DFT results

With r²SCAN shifted to the HSE06 gap, we obtain for rubidium metatitanate (space group Cmce, No. 64) a refractive index along the a axis at 589 nm of 1.69, a RI at 589 nm (along b) of 1.78 and a n (E ∥ c, λ = 589 nm) of 1.75.
With r²SCAN+rVV10 shifted to the HSE06 gap, we obtain for Ba2TiS4 (space group I4/mmm, No. 139) an ordinary refractive index at 589 nm of 3.75 and a n (E ∥ c, λ = 589 nm) of 3.39.
Calculations on Rb2CuBr2Cl2 (space group Cmce, No. 64) with r²SCAN+rVV10 shifted to the HSE06 gap yield a refractive index along the a axis at 589 nm of 1.97, a RI at 589 nm (along b) of 2.02 and a n (E ∥ c, λ = 589 nm) of 2.02.
With r²SCAN+rVV10 shifted to the HSE06 gap, we obtain for ordered TlSr0.5Ca0.5Cl3 (space group R3, No. 146) an ordinary refractive index at 589 nm of 1.84 and a n (E ∥ c, λ = 589 nm) of 1.82.
With r²SCAN shifted to the HSE06 gap + spin-orbit coupling, we obtain for Rb3Ca2I2Cl5 (space group I4/mmm, No. 139) an ordinary refractive index at 589 nm of 1.72 and a n (E ∥ c, λ = 589 nm) of 1.75.
Calculations on Ca2TmBiO6 (space group R3, No. 146) with r²SCAN shifted to the HSE06 gap yield an ordinary refractive index at 589 nm of 2.06 and a n (E ∥ c, λ = 589 nm) of 2.03.
With r²SCAN+rVV10 shifted to the HSE06 gap, we obtain for Ag2MnP2S6 (space group C2/c, No. 15) a refractive index along c* at a wavelength of 589 nm of 2.35, a refractive index along the a axis at 589 nm of 2.72 and a RI at 589 nm (along b) of 2.73.
With r²SCAN+rVV10 shifted to the HSE06 gap, we obtain for ordered InBr0.2Cl0.8 (space group I4/m, No. 87) an ordinary refractive index at 589 nm of 2.60 and a n (E ∥ c, λ = 589 nm) of 2.71.